Computed values

formula; symmetry; theory; remark; result
ZnRuBa2O6; Fm-3m; DFT-PBEsol; not the ground state; "cell volume (Z = 4) 514.4 Å³; volume per atom 12.86 Å³"
CrAuO2; C2/m; MACE-MPA-0 (machine-learned potential); doubtful; cell volume (8 atoms) 102.0 Å³